When PdNiSi2 (space group Pmn21, #31) is calculated with PET-OMat-S (machine-learned potential), the unit cell volume (Z = 2) is 109.1 Å³ and the volume per atom is 13.64 Å³.

We ran r2SCAN+rVV10 on Na2Si2O5 (space group Ccc2, #37) and found that its unit cell volume is 487.4 Å³ and its number of formula units Z is 4.

We ran r2SCAN on Sc2MgB6 (space group P6/mmm, #191) and found that its unit cell volume is 89.01 Å³ and its number of atoms in the cell is 9.

We ran PBEsol on YInN2 (space group R-3m, #166) and found that its unit cell volume (hexagonal axes, Z = 3) is 160.7 Å³.

We ran PET-OMat-S (machine-learned potential) on TaNbAsSb (space group Imm2, #44) and found that its unit cell volume is 157.5 Å³ and its number of formula units Z is 2.

When RbTmGeTe3 (space group P21/m, #11) is calculated with r2SCAN+rVV10, the unit cell volume (Z = 2) is 426.8 Å³ and the volume per atom is 35.57 Å³.

When Co2Ni3Ga6 (space group P4/mmm, #123) is calculated with r2SCAN, the unit cell volume (Z = 1) is 139.3 Å³.

We ran r2SCAN+rVV10 on Li17Th2Bi5Te5 (space group P3m1, #156) and found that its unit cell volume (29 atoms) is 718.0 Å³.

When cubic perovskite CsCaCl3 is calculated with r2SCAN, the unit cell volume (5 atoms) is 158.6 Å³.

We ran WC on Rb2Cu3S4 (space group Fmmm, #69) and found that its unit cell volume (36 atoms) is 834.6 Å³.

When TiAl (space group Cm, #8) is calculated with PBEsol, the unit cell volume is 191.4 Å³ and the number of formula units Z is 6.

When MgAl2Se4 (space group R-3m, #166) is calculated with r2SCAN, the unit cell volume (hexagonal axes) is 517.9 Å³, the number of atoms in the cell is 21 and the volume per atom is 24.66 Å³.

When PtAu2 (space group P-3m1, #164) is calculated with PBEsol, the unit cell volume is 48.71 Å³, the number of formula units Z is 1 and the volume per atom is 16.24 Å³.

When B2PSb (space group R3m, #160) is calculated with rev-vdW-DF2, the unit cell volume (hexagonal axes) is 181.2 Å³ and the number of atoms in the cell is 12.

We ran PET-OMat-S (machine-learned potential) on AuCu2 (space group Fd-3m) and found that its unit cell volume is 331.6 Å³, its number of formula units Z is 8 and its volume per atom is 13.82 Å³.

We ran r2SCAN on LuRhF6 (space group R-3, #148) and found that its unit cell volume (hexagonal axes, 24 atoms) is 342.5 Å³.

We ran r2SCAN on C40 VSi2 (space group P6422, #181) and found that its unit cell volume (9 atoms) is 112.5 Å³ and its volume per atom is 12.50 Å³.

We ran r2SCAN on Zr8BC7 (space group Fm-3m, #225) and found that its unit cell volume is 848.0 Å³ and its number of formula units Z is 4.

When Ag3AuIn3O8 (space group P-1, #2) is calculated with r2SCAN, the unit cell volume (15 atoms) is 233.8 Å³ and the volume per atom is 15.59 Å³.

We ran r2SCAN on Hf2ZrSnSe8 (space group I-42m, #121) and found that its unit cell volume (Z = 2) is 581.6 Å³.

We ran BEEF-vdW on Ca5(BO3)3F (space group Cm, #8) and found that its unit cell volume is 471.6 Å³ and its number of formula units Z is 2.

We ran SevenNet-0 (machine-learned potential) on Al4AsP3 (space group P-43m, #215) and found that its unit cell volume is 171.7 Å³ and its number of formula units Z is 1.

When Lu2Hf2O7 pyrochlore is calculated with r2SCAN+rVV10, the unit cell volume is 1104 Å³, the number of formula units Z is 8 and the volume per atom is 12.54 Å³.

When U3Pt3Ga8 (space group C2/m, #12) is calculated with r2SCAN, the unit cell volume (28 atoms) is 517.4 Å³.

When NaMn2AsS (space group P2/m, #10) is calculated with r2SCAN, the unit cell volume (10 atoms) is 208.3 Å³ and the volume per atom is 20.83 Å³.

We ran r2SCAN on LiAg2NbSe3S (space group Cm, #8) and found that its unit cell volume is 467.4 Å³ and its number of formula units Z is 2.

We ran r2SCAN on Fr3YLu2S6 (space group C2/m, #12) and found that its unit cell volume (24 atoms) is 697.6 Å³.

We ran HSE06 on YGeAsO6 (space group P312, #149) and found that its unit cell volume (9 atoms) is 100.7 Å³.

When TaRhCo4 (space group F-43m, #216) is calculated with r2SCAN, the unit cell volume is 295.4 Å³ and the number of atoms in the cell is 24.

When ThTiI6 (space group R3, #146) is calculated with r2SCAN+rVV10, the unit cell volume (hexagonal axes) is 969.4 Å³, the number of atoms in the cell is 24 and the volume per atom is 40.39 Å³.

We ran PET-OMat-S (machine-learned potential) on Hf2Co4AgAu (space group I4/mmm, #139) and found that its unit cell volume (16 atoms) is 229.8 Å³.

When ThNiBC (space group P4/nmm, #129) is calculated with r2SCAN, the unit cell volume (Z = 2) is 105.7 Å³ and the volume per atom is 13.21 Å³.